DFT results

compound  space group  case  functional  remark  result
Ni₁₂SnSb₃ (nickel tin antimonide)  P4/mmm, #123  Mössbauer signal from 119Sn nuclei  DFT-r2SCAN  -  tin isomer shift referenced to SnO₂ or CaSnO₃ 1.37 mm/s; quadrupole splitting (QS) at the Sn site 0.02 mm/s; Sn-site Vzz -0.27 ×10²¹ V/m²; electric field gradient asymmetry η at the tin nucleus 0.00
silver gallium sulfide (103) (I-42d) with a silver gallium selenide (103) (I-42d) overlayer  -  -  r2SCAN+rVV10 with HSE06 band edges  not checked against measurements  VBO (AgGaSe₂ relative to AgGaS₂) 0.49 eV; CBO (AgGaSe₂ relative to AgGaS₂) -0.39 eV
Na₂InNbO₄ (sodium indium niobium oxide)  I-42m, #121  -  r2SCAN+D3(BJ)  -  formation energy per atom -2.10 eV per atom
beryllium telluride (100) (F-43m) with an AlGaAs₂(001) (P-4m2) [zincblende (100)] overlayer, lattice match 2  -  -  r2SCAN+rVV10  not checked against measurements  VBO (AlGaAs₂ relative to BeTe) -0.40 eV; CBO (AlGaAs₂ relative to BeTe) -1.06 eV